Simulation summary

r2SCAN+rVV10 gives AlTa4Te4Se4 [F-43m] a formation enthalpy of -0.70 eV/atom. r2SCAN with HSE06 band edges predicts that the N_i defect in Ba2Si5N8 [Pmn21] has a (+/0) donor level above the valence band of 1.03 eV, a (+/0) donor level below the conduction band of 3.10 eV, a (0/-) acceptor level above the valence band of 2.17 eV, a (0/-) acceptor level below the conduction band of 1.95 eV, a (-/3-) transition level above the valence band of 3.42 eV and a (-/3-) transition level below the conduction band of 0.70 eV. r²SCAN gives YBiRuO6 [P-31c] an elastic constant C11 of 224 GPa, an elastic constant C12 of 89.1 GPa, an elastic constant C13 of 73.6 GPa, an elastic constant C33 of 108 GPa, an elastic constant C44 of 80.9 GPa and an elastic constant C15 of 6.1 GPa. r2SCAN+U gives Ba2Cu2NiF12 [P-1] a hull distance of 0.0 meV atom⁻¹ and a volumetric mass density of 5.11 g cm⁻³. r2SCAN + SOC predicts that holes in the valence band of Sb4SiTe7 [P-3m1] (remark: The undoped crystal's own electrons and holes change the coefficient by 10 μV/K or more up to 10¹⁸ per cm³ at 300 K, up to 10¹⁹ at 600 K and up to 10²⁰ at 900 K, and the second set's often at heavier doping and lower temperature too. Those values hang on the gap, and on giving electrons and holes the same relaxation time. r2SCAN usually makes a gap too narrow. HSE06 gives these bands a gap of 0.08 eV) has a thermoelectric power (TEP) at 900 K with doping of 1e+20 per cubic centimetre of 170 μV K⁻¹. PET-MAD-S 1.6+D3(BJ) (machine-learned potential) gives C5H5Cl3GaN [P21/c] a formation enthalpy of -0.45 eV/atom. r²SCAN predicts that the (110) surface of Tb4Fe3B6 [C2/m] (terminated by a half-occupied layer of Tb over 2 B and Tb and, on the other side, terminated by a half-occupied layer of Tb over Tb, 2 B and Fe) has a mean surface excess energy per unit area of 1.92 J/m2 and an average of the principal surface stresses (mean of both faces, tension positive) of 1.9 N/m. r²SCAN gives CaPtAl4 [Pmma] a reflectance at a wavelength of 450 nm of 62 %, a reflectance at a wavelength of 550 nm of 61 %, a reflectance at a wavelength of 633 nm of 63 % and a reflectance at a wavelength of 650 nm of 62 %. r²SCAN gives Ti3RhGe2 [Immm] an abs. cross section per particle volume (small sphere in water, 400–700 nm) of 15 μm²/μm³ and an abs. cross section per particle volume (small sphere in water, 700–1350 nm) of 4.9 μm²/μm³. r²SCAN predicts that Sr2YAsO6 [R-3] has an atomic volume of 12.9 Å³ per atom. r²SCAN predicts that Li6MgPb2 [P-3m1] has a magnesium electric field gradient (V_zz) of -0.11 ×10²¹ V/m², a magnesium electric field gradient (EFG) asymmetry parameter of 0.00, a magnitude of e²qQ/h at the Mg site of 0.532 MHz, a highest zero-field quadrupole resonance frequency of the Mg nuclei of 0.160 MHz, a lead electric field gradient (V_zz) of 9.65 ×10²¹ V/m² and a lead electric field gradient (EFG) asymmetry parameter of 0.00. r²SCAN predicts that Na2CeCdO4 [P2/m] (at 300 K) has a phononic part of the thermal conductivity of 3.3 W/(m K), a phonon thermal conductivity of the isotopically pure crystal of 3.3 W/(m K), a lattice thermal conductivity of a polycrystal with 100 nm grains of 2.5 W/(m K), a thermal diffusivity α (lattice only) of 1.3 mm²/s, a constant-volume heat capacity of 2.62 MJ/(m³ K) and a heat-capacity-weighted relative anharmonic linewidth (% of phonon frequency) of 5.0. r²SCAN gives HfCo3 [R-3m] an anisotropy field μ0H_A (self-consistent r2SCAN) of 4.9 T, a κ (magnetic hardness, r2SCAN, self-consistent) of 1.73, a (BH)max upper limit (r2SCAN, self-consistent) of 134 kJ/m³ and a magnetic polarization (J = μ_0M) from r2SCAN of 0.82 T. r²SCAN predicts that Cs3AuPb4 [Pmmn] has a ⟨V_Bader⟩(Cs) of 44.6 Å³, a ⟨V_Bader⟩(Au) of 34.3 Å³ and a ⟨V_Bader⟩(Pb) of 47.2 Å³. r²SCAN predicts that the (21-31) surface of Zn2SiO4 [R-3] has a surface ionization energy of 6.68 eV. r2SCAN and r2SCAN+rVV10 predicts that CuI [P-3m1] has a frequency of the highest polar LO mode of 175 cm⁻¹. In the lab, CuI (zinc blende, F-43m) shows a zone-centre LO phonon of 147 cm⁻¹ (190 K, Raman).